SCAN gives Ge2S3 in #12 a density of states within about 0.2 eV of the Fermi energy of 0.306 states/eV per atom.
WC gives Ir2BaAs2 in #139 a density of states within about 0.2 eV of the Fermi energy of 0.558 states/eV per atom.
DFT-r2SCAN predicts that Sc4ZrNi5 in P4/mmm has a density of states within about 0.2 eV of the Fermi energy of 0.749 states/eV per atom.
r²SCAN+rVV10 gives the (110) surface of Ta3WMo2 in P4/mmm (4.5 Å film) a density of states within about 0.2 eV of the Fermi energy of 1.125 states/eV per atom.
DFT-PBEsol predicts that Pd4Ca2As3Sb in #115 has a density of states within about 0.2 eV of the Fermi energy of 0.477 states/eV per atom.
DFT-r2SCAN gives Sn2ZnY in #129 (biaxially strained by -1% in the (001) plane) a density of states within about 0.2 eV of the Fermi energy of 0.373 states/eV per atom, an E_strain of 1.671 meV atom⁻¹ and a mean in-plane stress σ_∥ (positive = tensile) of -1.228 GPa.
LAK predicts that TlHgBr3 in Pm-3m has a density of states within about 0.2 eV of the Fermi energy of 0.135 states/eV per atom.
OFR2 predicts that Al3Ru2 in #139 (biaxially strained by -3% in the (110) plane) has a density of states within about 0.2 eV of the Fermi energy of 0.247 states/eV per atom, an E_strain of 34.83 meV atom⁻¹ and a mean in-plane stress σ_∥ (positive = tensile) of -14.39 GPa.
DFT-r2SCAN gives AuCuPd2V6 in #38 (-1% uniaxial strain parallel to [001]) a density of states within about 0.2 eV of the Fermi energy of 0.807 states/eV per atom, an E_strain of 0.264 meV atom⁻¹ and a uniaxial stress σ (positive in tension) of -0.865 GPa.
DFT-r2SCAN predicts that Co3Mo2Si4 in #44 (biaxially strained by +1.2% in the (001) plane) has a density of states within about 0.2 eV of the Fermi energy of 0.736 states/eV per atom, an E_strain of 4.107 meV atom⁻¹ and a mean in-plane stress σ_∥ (positive = tensile) of 4.146 GPa.
DFT-r2SCAN gives a film, in (010) orientation, of CuRuO4 (~9 Å slab cut parallel to the {100} planes of the tetragonal parent structure) a density of states within about 0.2 eV of the Fermi energy of 0.530 states/eV per atom.
DFT-HSE06 predicts that SnAg3 in #225 (lattice fixed to that of Pd3Sn) has a density of states within about 0.2 eV of the Fermi energy of 0.162 states/eV per atom and an average Fermi velocity of 16.55 10⁵ m/s.
SOGGA predicts that the (001) facet of Nb8Ta3 in #12 (thickness t = 18.6 Å) has a density of states within about 0.2 eV of the Fermi energy of 1.368 states/eV per atom.
GFN1-xTB (tight binding) predicts that WSe3 in #221 has a density of states within about 0.2 eV of the Fermi energy of 0.664 states/eV per atom, an average Fermi velocity of 2.992 10⁵ m/s and an E − E(P4/mbm) of 60.07 meV atom⁻¹.
DFT-PBEsol gives the (100) facet of CuThAsO in #129 (thickness t = 7.9 Å) a density of states within about 0.2 eV of the Fermi energy of 0.335 states/eV per atom.
DFT-r2SCAN predicts that BaSrTaNbO6 in F-43m has a density of states within about 0.2 eV of the Fermi energy of 0.264 states/eV per atom.
DFT-r2SCAN predicts that V2NiAl2B2 in Cmmm (-3% biaxial strain in the (001) plane) has a density of states within about 0.2 eV of the Fermi energy of 0.554 states/eV per atom and a mean in-plane stress σ_∥ (positive = tensile) of -12.58 GPa.
rSCAN gives ZnRhLaGe2 in #119 a density of states within about 0.2 eV of the Fermi energy of 0.495 states/eV per atom.
DFT-r2SCAN predicts that GaTaHfC in #164 (biaxially strained by -0.5% in the (11-20) plane) has a density of states within about 0.2 eV of the Fermi energy of 0.280 states/eV per atom, an E_strain of 0.876 meV atom⁻¹ and a mean in-plane stress σ_∥ (positive = tensile) of -1.835 GPa.
DFT-r2SCAN gives GeNb2C2Sn in #119 a density of states within about 0.2 eV of the Fermi energy of 0.784 states/eV per atom.
DFT-r2SCAN predicts that ZnTiLa2As2O2 in #115 (lattice fixed to that of La2TiZnSb2O2) has a density of states within about 0.2 eV of the Fermi energy of 0.589 states/eV per atom.
optB86b-vdW gives Mo3N2 in #167 a density of states within about 0.2 eV of the Fermi energy of 0.576 states/eV per atom.
DFT-r2SCAN gives Al3NiMo2 in #166 a density of states within about 0.2 eV of the Fermi energy of 0.467 states/eV per atom.
TASK gives SnAg2Au2 in #15 a density of states within about 0.2 eV of the Fermi energy of 0.253 states/eV per atom.
DFT-r2SCAN predicts that TaNi2Pb in Fm-3m has a density of states within about 0.2 eV of the Fermi energy of 0.419 states/eV per atom and an average Fermi velocity of 5.126 10⁵ m/s.
DFT-HSE06 predicts that Mo4TaNb2 in #160 has a density of states within about 0.2 eV of the Fermi energy of 0.450 states/eV per atom.
optPBE-vdW predicts that the (111) surface of L12 TaRh3 in Pm-3m (13.3 Å film) has a density of states within about 0.2 eV of the Fermi energy of 0.810 states/eV per atom.
DFT-PBEsol predicts that the (111) surface of Sc2Ir6B in Fm-3m (13.8 Å film) has a density of states within about 0.2 eV of the Fermi energy of 0.713 states/eV per atom.
OFR2 gives Ni5Mn in #65 (lattice fixed to that of TaNi5) a density of states within about 0.2 eV of the Fermi energy of 0.864 states/eV per atom, a spin polarization near E_F of -52.45 % and a maximum spin magnetic moment on a single atom of 3.510 Bohr magnetons.
DFT-r2SCAN gives a (100) film of CaFeC (about 12 Å thick (on the ordered crystal's own axes)) a density of states within about 0.2 eV of the Fermi energy of 0.515 states/eV per atom.
DFT-r2SCAN gives the (11-20) surface of Ta4Mo3 in R3m (4.5 Å film) a density of states within about 0.2 eV of the Fermi energy of 1.211 states/eV per atom.
DFT-PBEsol predicts that BiSrAs in #63 has a density of states within about 0.2 eV of the Fermi energy of 0.372 states/eV per atom.